DFT results

## ZnCd3Te4 (space group P-43m)
Stillinger-Weber (force field) results
unit cell volume: 260.1 Å³
number of formula units Z: 1

## CaHgBr2 (space group R-3m)
MS-PBEl results
remark: doubtful: it relaxed to a cell whose proportions differ from the given one's by over 8%
unit cell volume (hexagonal axes, 12 atoms): 628.5 Å³
volume per atom: 52.38 Å³

## Hf3ZrMoWN6 (space group R3)
r²SCAN results
volume of the unit cell (hexagonal axes): 408.6 Å³
number of formula units Z: 3
volume per atom: 11.35 Å³

## Ca2MnNi3As4 (space group P-4m2)
r²SCAN results
cell volume: 168.6 Å³
number of formula units Z: 1
volume per atom: 16.86 Å³

## In3GaSe2S2 (space group P3m1)
LDA results
volume of the conventional unit cell: 204.7 Å³
number of formula units Z: 1

## holmium cobaltite (HoCoO3) (space group Pnma)
HSE06 results
unit cell volume: 200.6 Å³
number of formula units Z: 4

## Y11RuF36 (space group P1)
r²SCAN0 results
cell volume V (48 atoms): 539.0 Å³

## TiO(SeO3) (space group P21/c)
r²SCAN+rVV10 results
unit cell volume: 317.8 Å³
number of atoms in the cell: 24